DFT results

SrC (C2/m, #12) was studied in r2SCAN+rVV10, where its unscreened plasma energy of free electrons equals 3.01 eV, its least unscreened plasma energy over polarisations equals 1.24 eV, its lowest plasmon equals 2.51 eV, its width of clear window above plasmon equals 1.05 eV, its plasmonic quality −ε1/ε2 at 633 nm equals 0.34 and its sunlight absorbed by an opaque piece equals 51 %. Sb3Te (R-3m, #166) was studied in r2SCAN+rVV10, where its unscreened plasma energy of free electrons equals 9.17 eV, its least unscreened plasma energy over polarisations equals 9.12 eV, its lowest plasmon equals 5.34 eV, its plasmonic quality −ε1/ε2 at 633 nm equals 3.4, its sunlight absorbed by an opaque piece equals 8 % and its daylight through a 10 nm film equals 20 %. Sr2Cu4InGa3 (P-4m2) was studied in DFT-r2SCAN, where its unscreened plasma energy of free electrons equals 5.20 eV, its least unscreened plasma energy over polarisations equals 3.67 eV, its lowest plasmon equals 12.12 eV, its plasmonic quality −ε1/ε2 at 633 nm equals 0.98, its sunlight absorbed by an opaque piece equals 29 % and its daylight through a 10 nm film equals 33 %. Within DFT-r2SCAN, Ga3Ir4Co (I4/mmm, #139) is found to have a unscreened plasma energy of free electrons of 4.70 eV, a least unscreened plasma energy over polarisations of 4.21 eV, a lowest plasmon of 20.29 eV, a sunlight absorbed by an opaque piece of 48 %, a daylight through a 10 nm film of 22 % and a width of hyperbolic range of 0.00 eV. Within DFT-r2SCAN, In5PdRh4 (P4/mmm, #123) is found to have a unscreened plasma energy of free electrons of 4.76 eV, a least unscreened plasma energy over polarisations of 4.62 eV, a lowest plasmon of 12.30 eV, a plasmonic quality −ε1/ε2 at 633 nm of 0.10, a sunlight absorbed by an opaque piece of 43 % and a daylight through a 10 nm film of 36 %. MgRuSn4 (I4/mcm) was studied in DFT-r2SCAN, where its unscreened plasma energy of free electrons equals 2.65 eV, its least unscreened plasma energy over polarisations equals 1.75 eV, its lowest plasmon equals 15.24 eV, its sunlight absorbed by an opaque piece equals 42 %, its daylight through a 10 nm film equals 15 % and its width of hyperbolic range equals 0.07 eV. Within DFT-r2SCAN, GaZn5Y2 (Cmcm, #63) is found to have a unscreened plasma energy of free electrons of 3.28 eV, a least unscreened plasma energy over polarisations of 2.60 eV, a lowest plasmon of 13.53 eV, a plasmonic quality −ε1/ε2 at 633 nm of 0.45, a sunlight absorbed by an opaque piece of 40 % and a daylight through a 10 nm film of 31 %. Within DFT-r2SCAN, AuHf2B2 (Cmmm, #65) is found to have a unscreened plasma energy of free electrons of 5.63 eV, a least unscreened plasma energy over polarisations of 4.96 eV, a lowest plasmon of 18.21 eV, a sunlight absorbed by an opaque piece of 45 %, a daylight through a 10 nm film of 42 % and a width of hyperbolic range of 0.00 eV. Within DFT-r2SCAN, Al4IrY (Pmma, #51) is found to have a unscreened plasma energy of free electrons of 2.60 eV, a least unscreened plasma energy over polarisations of 2.53 eV, a lowest plasmon of 16.30 eV, a sunlight absorbed by an opaque piece of 44 %, a daylight through a 10 nm film of 15 % and a width of hyperbolic range of 0.00 eV. Within DFT-r2SCAN, Sr2Pd5P2 (P4/mmm) is found to have a unscreened plasma energy of free electrons of 3.25 eV, a least unscreened plasma energy over polarisations of 3.18 eV, a lowest plasmon of 12.75 eV, a plasmonic quality −ε1/ε2 at 633 nm of 0.00, a sunlight absorbed by an opaque piece of 44 % and a daylight through a 10 nm film of 28 %. ScMgGa (P63/mmc) was studied in DFT-r2SCAN, where its unscreened plasma energy of free electrons equals 3.33 eV, its least unscreened plasma energy over polarisations equals 3.02 eV, its lowest plasmon equals 13.34 eV, its plasmonic quality −ε1/ε2 at 633 nm equals 0.15, its sunlight absorbed by an opaque piece equals 46 % and its daylight through a 10 nm film equals 34 %. Within DFT-r2SCAN, Zn6AgNiBa2 (Fm-3m, #225) is found to have a unscreened plasma energy of free electrons of 3.93 eV, a lowest plasmon of 10.41 eV, a sunlight absorbed by an opaque piece of 46 %, a daylight through a 10 nm film of 18 % and a mean interband ε2 from 800 to 2500 nm of 14. Zn5Au2Ag (I4/mmm, #139) was studied in DFT-r2SCAN, where its unscreened plasma energy of free electrons equals 8.44 eV, its least unscreened plasma energy over polarisations equals 7.98 eV, its lowest plasmon equals 11.26 eV, its plasmonic quality −ε1/ε2 at 633 nm equals 0.95, its sunlight absorbed by an opaque piece equals 20 % and its daylight through a 10 nm film equals 22 %. In2Pd4YSr (P-6m2, #187) was studied in DFT-r2SCAN, where its unscreened plasma energy of free electrons equals 5.22 eV, its least unscreened plasma energy over polarisations equals 3.36 eV, its lowest plasmon equals 10.03 eV, its plasmonic quality −ε1/ε2 at 633 nm equals 0.51, its sunlight absorbed by an opaque piece equals 35 % and its daylight through a 10 nm film equals 45 %. Within DFT-r2SCAN, Zn2Cu6Si (C2/m, #12) is found to have a unscreened plasma energy of free electrons of 7.66 eV, a least unscreened plasma energy over polarisations of 6.78 eV, a lowest plasmon of 15.74 eV, a plasmonic quality −ε1/ε2 at 633 nm of 1.2, a sunlight absorbed by an opaque piece of 24 % and a daylight through a 10 nm film of 35 %. SnGa4Au3Sr2 (P-4m2, #115) was studied in DFT-r2SCAN, where its unscreened plasma energy of free electrons equals 5.01 eV, its least unscreened plasma energy over polarisations equals 3.68 eV, its lowest plasmon equals 12.46 eV, its plasmonic quality −ε1/ε2 at 633 nm equals 0.40, its sunlight absorbed by an opaque piece equals 35 % and its daylight through a 10 nm film equals 28 %. ScPd3S4 (Pm-3n, #223) was studied in DFT-r2SCAN, where its unscreened plasma energy of free electrons equals 2.76 eV, its lowest plasmon equals 20.30 eV, its sunlight absorbed by an opaque piece equals 59 %, its daylight through a 10 nm film equals 29 % and its mean interband ε2 from 800 to 2500 nm equals 8.3. Within DFT-r2SCAN, RuNb5Ta4 (P4/mmm, #123) is found to have a unscreened plasma energy of free electrons of 6.60 eV, a least unscreened plasma energy over polarisations of 4.41 eV, a lowest plasmon of 21.61 eV, a plasmonic quality −ε1/ε2 at 633 nm of 0.39, a sunlight absorbed by an opaque piece of 33 % and a daylight through a 10 nm film of 23 %. Pd5Pt5In2 (C2/m) was studied in DFT-r2SCAN, where its unscreened plasma energy of free electrons equals 4.44 eV, its least unscreened plasma energy over polarisations equals 3.81 eV, its lowest plasmon equals 22.66 eV, its plasmonic quality −ε1/ε2 at 633 nm equals 0.56, its sunlight absorbed by an opaque piece equals 31 % and its daylight through a 10 nm film equals 23 %. Ni2YBaP2 (P-3m1, #164) was studied in DFT-r2SCAN, where its unscreened plasma energy of free electrons equals 3.74 eV, its least unscreened plasma energy over polarisations equals 1.55 eV, its lowest plasmon equals 12.96 eV, its plasmonic quality −ε1/ε2 at 633 nm equals 0.11, its sunlight absorbed by an opaque piece equals 51 % and its daylight through a 10 nm film equals 49 %. GaCu2La2 (Immm, #71) was studied in DFT-r2SCAN, where its unscreened plasma energy of free electrons equals 3.72 eV, its least unscreened plasma energy over polarisations equals 3.32 eV, its lowest plasmon equals 12.03 eV, its plasmonic quality −ε1/ε2 at 633 nm equals 0.34, its sunlight absorbed by an opaque piece equals 37 % and its daylight through a 10 nm film equals 23 %. Within DFT-r2SCAN, Ni2ZrSc2 (P4/mbm, #127) is found to have a unscreened plasma energy of free electrons of 3.00 eV, a plasmonic quality −ε1/ε2 at 633 nm of 0.03, a sunlight absorbed by an opaque piece of 43 %, a daylight through a 10 nm film of 23 % and a width of hyperbolic range of 0.00 eV. Ta2CSe2 (R-3m) was studied in r2SCAN+rVV10, where its unscreened plasma energy of free electrons equals 3.29 eV, its least unscreened plasma energy over polarisations equals 1.14 eV, its lowest plasmon equals 21.96 eV, its sunlight absorbed by an opaque piece equals 52 %, its daylight through a 10 nm film equals 48 % and its width of hyperbolic range equals 0.24 eV. Within DFT-r2SCAN, Au2Ba3 (P-3m1, #164) is found to have a unscreened plasma energy of free electrons of 3.25 eV, a least unscreened plasma energy over polarisations of 3.16 eV, a lowest plasmon of 8.75 eV, a plasmonic quality −ε1/ε2 at 633 nm of 0.89, a sunlight absorbed by an opaque piece of 44 % and a daylight through a 10 nm film of 59 %.